crystal, space group, functional, result
trigonal CsRbHfCl6, P-31c, r2SCAN+rVV10, barycentre of the filled part of the Cl 3p band referenced to the valence band edge Ev -1.18 eV
monoclinic GaVSe3, P2_1/m, r2SCAN+rVV10, barycentre of the filled part of the Se 4p band referenced to the valence band edge Ev -2.87 eV
Rb2KAcCl6, P21/c, r2SCAN+rVV10, barycentre of the filled part of the Ac 5f band referenced to the valence band edge Ev -0.54 eV; Cl 3p electron count per atom (filled states) 5.6; barycentre of the filled part of the Cl 3p band referenced to the valence band edge Ev -0.56 eV
orthorhombic KGdMnS3, Cmcm, r2SCAN+rVV10, barycentre of the filled part of the Mn 3d band referenced to the valence band edge Ev -2.45 eV; S 3p electron count per atom (filled states) 4.9; barycentre of the filled part of the S 3p band referenced to the valence band edge Ev -2.30 eV